TbDyTe2 (space group R-3m)
functional: r2SCAN
volume of the unit cell (hexagonal axes, 12 atoms): 349.6 Å³

monoclinic In4YAl3N8 (space group Cm, monoclinic)
functional: PBE
volume of the conventional unit cell (Z = 2): 450.3 Å³

Bi4O4TeSe (space group Cmmm)
functional: SevenNet-l3i5 (machine-learned potential)
unit-cell volume (20 atoms): 399.5 Å³
volume per atom: 19.97 Å³

tetragonal BaGa4Ge3 (space group P4/mmm, tetragonal)
functional: SG4
unit cell volume: 169.2 Å³
number of atoms in the cell: 8

tetragonal HgZrO2Se (space group P4/mmm, tetragonal)
functional: PBEsol
cell volume: 92.04 Å³
number of formula units Z: 1

CoIr5 (space group Cmmm)
functional: r2SCAN
cell volume V (12 atoms): 165.2 Å³

monoclinic YBi2Cu3O6 (space group C2/m, monoclinic)
functional: HSE06
cell volume V (24 atoms): 395.7 Å³

Ra2CrNpO6 (space group Fm-3m)
functional: r2SCAN+U
conventional cell volume: 592.4 Å³
number of atoms in the cell: 40
volume per atom: 14.81 Å³

FeOF (space group C2)
functional: r2SCAN+U
cell volume V: 295.0 Å³
number of atoms in the cell: 24

Al2TeSe (space group R3m)
functional: PBE+D3(BJ)
unit cell volume (hexagonal axes): 328.5 Å³
number of formula units Z: 3

cubic SrCaFeH6 (space group F-43m, cubic)
functional: MACE-MPA-0 (machine-learned potential)
unit-cell volume (36 atoms): 377.2 Å³
volume per atom: 10.48 Å³

tetragonal Zr2Si (space group I4/mmm, tetragonal)
functional: r2SCAN
unit cell volume (12 atoms): 234.0 Å³
volume per atom: 19.50 Å³

trigonal InAlAs2 (space group P3m1, trigonal)
functional: PBEsol+D3(BJ)
unit cell volume: 100.5 Å³
number of formula units Z: 1
volume per atom: 25.12 Å³

monoclinic ZrGeO4 (space group C2/m, monoclinic)
functional: SevenNet-0+D3(BJ) (machine-learned potential)
cell volume V: 318.9 Å³
number of atoms in the cell: 24

cubic TiWMoIr (space group F-43m, cubic)
functional: TPSS
cell volume V (16 atoms): 242.8 Å³

rhombohedral Li6Mg4O7 (space group R-3m, rhombohedral)
functional: r2SCAN
conventional cell volume (hexagonal axes, 51 atoms): 433.5 Å³